Compound & Space group & Case & Theory & Remark & Result \\
\hline
rhombohedral PdBi2AgO6 & R3 & - & DFT-r2SCAN & - & ρ × λ (worst axis) 171 ×10⁻¹⁶ Ω m²; transport spin polarisation -20 % \\
cubic CuRhZrSc & F-43m & +2.25% (001) biaxial strain & DFT-PBEsol & - & lowest ω_opt(Γ) (< 0 if imaginary) 78.43 1/cm \\
triclinic BaRh2P4O14 & P-1 & (001) face, O-terminated, with O beneath & DFT-r2SCAN & - & surface energy σ 0.85 J/m^2 \\
tetragonal BeZn3Se4 & I-42m & F_Se, in the growth regime where the defect forms most readily & r2SCAN with HSE06 band edges & - & formation energy with the Fermi level at midgap 2.05 eV \\
orthorhombic Sr3NaSiS3 & Pban & gap: HSE06, wavelength: 589, thickness: 500 & DFT-r2SCAN & - & calculated Kane energy E_P of the lowest direct interband transition 0.69 eV \\
orthorhombic NbNaKOF5 & Pna2_1 & at 300 kelvin & DFT-r2SCAN & - & third-order anharmonic force in classically sampled thermal configurations as a percent of the harmonic force 20; percentage contribution of four-phonon processes to the scattering of heat-carrying phonons 17; 100 × κ_C/(κ_P + κ_C) 44 \\
cubic CuCoIrW & F-43m & - & DFT-r2SCAN & doubtful & N(E) within ~0.2 eV of E_F 0.559 states/eV per atom; largest single-site spin moment (m_max) 1.404 μ_B \\
monolayer arsenene/Cu(110) interface & - & - & r2SCAN+rVV10 & - & unrelaxed interfacial cleavage energy 1.193 J/m^2; interfacial separation d_int 2.177 Å; WF of the contact 4.492 eV; change in E_vac after adding the 2D layer -0.250 eV \\